* NiPt (No. 38): EAM (force field) unit cell volume (12 atoms) 150.2 Å³